First-principles data

compound; symmetry; system; theory; remark; result
Ca2La3NpN6; P-1, #2; -; r2SCAN meta-GGA; -; magnetic moment 0.17 μB/atom
Ba2AuTeSe5; Cmc21; -; r2SCAN+rVV10; -; formation energy -1.06 eV/atom
HgCd4S5; R3m, #160; -; G0W0 from r2SCAN (with r2SCAN's spin-orbit coupling added); -; "computed least direct gap by G0W0 with spin-orbit coupling 1.60 eV; computed excess of the least direct gap over the band gap by G0W0 with spin-orbit coupling 0.00 eV"
amorphous Hf18.18Si18.18O45.45N18.18; -; Ag_Si defect, ⟨…⟩ over sites; HSE06 hybrid DFT; "this method failed its lab check in oxides; a learned potential made the glass"; "transition level above valence band (0/-1) 1.29 eV; transition level below conduction band (0/-1) 3.10 eV; transition level above valence band (-2/-3) 2.09 eV; transition level below conduction band (-2/-3) 2.30 eV; transition level above valence band (0/-2) 1.79 eV; transition level below conduction band (0/-2) 2.60 eV"
CaMgIn2Cl6; R-3; -; r2SCAN+rVV10 shifted to the HSE06 gap; -; "refractive index at 589 nm (across c) 2.00; refractive index at 589 nm (along c) 1.99"
Bi(NO3)3; P21/c, #14; -; r2SCAN+rVV10; -; "hole density of states mass 9.6 m_e; effective density of valence states at 300 K 7.5e+20 per cm³; distance to the next valence band 0.00 eV"
Ge3Te2Se; P3m1, #156; -; HSE06 + SOC; -; "undoped conductivity over relaxation time (600 K) 0.041 ×10¹⁸ per Ω m s; undoped conductivity over relaxation time (900 K) 0.48 ×10¹⁸ per Ω m s"
SrCaSi(100) [Pnma]/MgO(100) [Fm-3m] heterointerface; -; -; r2SCAN+rVV10 with HSE06 band edges; -; "valence offset (film less substrate) 4.54 eV; conduction offset (film less substrate) -1.31 eV"
Sc6ZnGa5; Cmmm, #65; -; r2SCAN meta-GGA; -; "plasma frequency 3.26 eV; rms Fermi velocity 4.29 ×10⁵ m/s; resistivity times mean free path 22.4 ×10⁻¹⁶ Ω m²; lowest plasma frequency 2.95 eV; highest plasma frequency 3.40 eV; resistivity times mean free path along best axis 21.1 ×10⁻¹⁶ Ω m²"
TiCo2Al3 (110) surface; P4/mmm, #123; 7.9 Å thick; GGA-PBEsol; -; surface energy 2.23 J/m2
ZrNbCN; Pmma; -; r2SCAN meta-GGA; -; formation energy -1.21 eV/atom
BaP2S6; C2/c, #15; -; r2SCAN+rVV10; -; "mean Bader basin volume (Ba) 28.9 Å³; mean Bader basin volume (P) 10.2 Å³; mean Bader basin volume (S) 29.9 Å³"